DFT-PBE predicts that CaTe (space group Pm-3m) has a cell volume of 60.80 Å³ and a number of formula units Z of 1.
SevenNet-l3i5 (machine-learned potential) gives Cr5Fe3 (space group Cmmm) a cell volume of 187.2 Å³, a number of atoms in the cell of 16 and a volume per atom of 11.70 Å³.
CHGNet 0.3.0+D3(BJ) (machine-learned potential) predicts that BeTe (space group F-43m) has a cell volume (Z = 4) of 174.0 Å³.
DFT (r2SCAN) predicts that MoBe3 (space group R-3m) has a cell volume (hexagonal axes) of 346.3 Å³, a number of formula units Z of 9 and a volume per atom of 9.620 Å³.
DFT-PBEsol predicts that MnS2 (space group Pa-3) has a cell volume (12 atoms) of 160.7 Å³.
hybrid DFT (HSE06) gives Ba2InTaO6 (space group Fm-3m) a cell volume of 569.6 Å³ and a number of formula units Z of 4.
DFT (r2SCAN) predicts that K2Lu(CO3)(PO4) (space group P21/m) has a cell volume (Z = 2) of 393.8 Å³.
r2SCANh gives BaMg2Ga2N4 (space group P4/m) a cell volume of 238.7 Å³ and a number of formula units Z of 2.
DFT (r2SCAN) predicts that La4PtZn (space group Pmn21) has a cell volume of 354.6 Å³ and a number of formula units Z of 2.
EAM (force field) gives Fe2Ni3Cu (space group P4/mmm) a cell volume of 68.15 Å³, a number of atoms in the cell of 6 and a volume per atom of 11.36 Å³.
PBE+D3(BJ) predicts that Ge3As4 (space group P-43m) has a cell volume (Z = 1) of 160.5 Å³.
PET-MAD-S 1.6+D3(BJ) (machine-learned potential) gives C8H16N2O8S2 (space group P-1) a cell volume of 319.5 Å³, a number of formula units Z of 1 and a volume per atom of 8.875 Å³.
DFT (r2SCAN) gives quartz (SiO2) (space group P3121) a cell volume (Z = 3) of 113.6 Å³ and a volume per atom of 12.62 Å³.
DFT (r2SCAN) gives SnSi7 (space group P3m1) a cell volume of 173.7 Å³ and a number of formula units Z of 1.
DFT (r2SCAN) predicts that L21 Fe2VSn has a cell volume (16 atoms) of 220.5 Å³ and a volume per atom of 13.78 Å³.
DFT-PBE gives Al2PN (space group P-4m2) a cell volume of 60.29 Å³ and a number of atoms in the cell of 4.